## (110) NaPoSe2 surface (I41/amd, no. 141), 8.4 Å thin film
r2SCAN+SOC results
conduction band minimum below the vacuum level: 4.35 eV

## CaZn2As2 (P-3m1), (10-12) surface, ending in half a plane of Ca over Zn, from the bulk band edges
HSE results
conduction band minimum below the vacuum level: 2.27 eV

## AgAlGeO4 (I-4), (112) surface, ending in half a plane of O over 2 O and AgAlGe, from the bulk band edges
r²SCAN results
conduction band minimum below the vacuum level: 5.11 eV

## CsNdP4O12 (P21), (001) surface, ending in O over P and O, from the bulk band edges
r²SCAN results
remark: 4f levels left out
conduction band minimum below the vacuum level: 2.42 eV

## (11-20) B5SbAs4 surface (R3m, no. 160), 3.4 Å thin film
GGA-PBEsol results
conduction band minimum below the vacuum level: 4.23 eV

## (10-110) CaBa4S5 surface (R-3m, no. 166), top layer CaBa4S5, then CaBa4S5, from the bulk band edges
r2SCAN+rVV10 results
conduction band minimum below the vacuum level: 2.21 eV

## (010) HfCa2O4 surface (Pbam, no. 55), top layer O, then Ca, from the bulk band edges
HSE results
conduction band minimum below the vacuum level: 0.23 eV

## (112) W2BiAgO8 surface (I-4, no. 82), top layer O, then O, from the bulk band edges
r²SCAN results
conduction band minimum below the vacuum level: 4.24 eV